HfSiS (P4/nmm, No. 129) | PBEsol | volume of the unit cell 96.97 Å³ | number of formula units Z 2
Cs3CuPdS4 (cesium copper palladium sulfide) (Cmc2_1, No. 36) | r2SCANh | volume of the unit cell (36 atoms) 1121 Å³
Cs3Mo2N5 (cesium molybdenum nitride) (I4_1, No. 80) | r2SCAN | volume of the unit cell 1838 Å³ | number of formula units Z 8
Ta-W-Mo compound Ta3W6Mo2 (C2/m, No. 12) | r2SCAN | volume of the unit cell 359.0 Å³ | number of formula units Z 2
Zn2SnGeAs4 (C2) | PBEsol | volume of the unit cell 379.2 Å³ | number of atoms in the cell 16
Mn-Fe-Al compound MnFeAl2 (P4/mmm, No. 123) | LDA | volume of the unit cell 46.22 Å³ | number of formula units Z 1
Ac3P2S (Immm, No. 71) | r2SCAN+rVV10 | volume of the unit cell (12 atoms) 360.7 Å³ | volume per atom 30.06 Å³
WFeO3F2 (Cmcm, No. 63) | r2SCAN+U | volume of the unit cell 363.2 Å³ | number of formula units Z 4
lead scandium niobate (P4/mmm, No. 123) | r2SCAN | volume of the unit cell 134.9 Å³ | number of atoms in the cell 10 | volume per atom 13.49 Å³
Al2GaAs2P (Cm, No. 8) | MACE-MPA-0+D3(BJ) (machine-learned potential) | volume of the unit cell 262.6 Å³ | number of atoms in the cell 12
Ta-Ag compound Ta4Ag (I4/m, No. 87) | r2SCAN+SOC | volume of the unit cell (10 atoms) 179.7 Å³
Y-Ni-Ag compound Y5NiAg4 (P4/mmm, No. 123) | r2SCAN | volume of the unit cell (10 atoms) 228.7 Å³ | volume per atom 22.87 Å³
Li8Sn (I4/mmm) | r2SCAN | volume of the unit cell (Z = 2) 350.2 Å³ | volume per atom 19.46 Å³
MnFePt6 (Fm-3m) | SevenNet-l3i5 (machine-learned potential) | volume of the unit cell (Z = 4) 482.4 Å³
copper gallium oxide (P3m1, No. 156) | PBE | volume of the unit cell (Z = 1) 50.10 Å³ | volume per atom 12.53 Å³
HfTiSi2 (Pmc21) | PBE | volume of the unit cell (8 atoms) 129.1 Å³